First-principles data

Compound	Symmetry	Case	observed	Theory	Remark	Calculated band gap [eV]
Sn4 Ti7	R3̄m, No. 166	-	-	r2SCAN meta-GGA	-	0.00
Cu3 In1 O2	R3̄m, No. 166	-	-	OFR2	-	0.00
HfTiC	R3m	1 + 1 superlattice	-	r2SCAN meta-GGA	-	0.00
N2 Pt1 Y2	I4/mmm, No. 139	-	-	HISS+SOC	doubtful	0.44
Ca1 Cd2 F8 Li1	Pmmm, No. 47	-	-	HSE06 hybrid DFT	-	0.00
Ga3 N2 P1 (112̄0)	P3m1, No. 156	8.5 Å thick layer	-	HSE06 hybrid DFT	-	1.28
Au2 Nb1	P6/mmm, No. 191	-	-	GGA-PBEsol	-	0.00
ordered In₀.₂₅Al₀.₇₅P₀.₇₅As₀.₂₅	Pm, No. 6	at the lattice parameters of GaAl₃P₃As	-	GW (G0W0@HSE06)	-	2.37
ordered Cd₀.₃₇₅Hg₀.₆₂₅Te	R3m, No. 160	-	-	GGA-PBEsol	-	0.00
FeIr2	Fmmm	-	-	GAM	-	0.00
Mg1 Se6 Zn5	P3m1, No. 156	-	-	r2SCAN0	-	3.56
tetragonal yttrium dicarbide	I4/mmm, No. 139	+1% [110] uniaxial strain	unstrained YC2 (CaC2 type (C11a), body-centred tetragonal, I4/mmm): band gap 0 eV (a metal, no gap)	HISS	-	0.00
Br2 S1 Sr2	R3̄m, No. 166	-	-	DFT-LDA	-	3.38
AuSBr	P21/c	-	-	HSE06 hybrid DFT	-	1.87
Ir3 Sc3 Zr1	R3̄, No. 148	NSP calculation	-	r2SCAN meta-GGA	-	0.00
C1 Dy2 N2 O2	P3̄m1, No. 164	-	-	DD-r2SCANH	4f levels left out	6.17
Cu1 I6 Sr2	C2/m, No. 12	-	-	rVV10	-	0.00
Ge2 La1 Pt1 Ru1	P4/nmm, No. 129	-	-	r2SCAN meta-GGA	-	0.00
Al5 Mo1 Rh4	P4/mmm, No. 123	at the lattice parameters of Ti₅MoRh₄	-	DFT-LDA	-	0.00
Na1 S2 Sc1	R3̄m, No. 166	-	-	DD-r2SCANH	-	3.08
Ni6AlSn	P4/mmm	-	-	r2SCAN meta-GGA	-	0.00
B1 Ga2 P3 (010)	Cm, No. 8	10.9 Å thick layer	-	HISS	-	1.23
Ir2Si3Te3	R-3	-	-	HSE06 hybrid DFT	-	1.47
Bi1 Nd1 O3	R3c, No. 161	-	-	HSE06 hybrid DFT	4f levels left out	4.41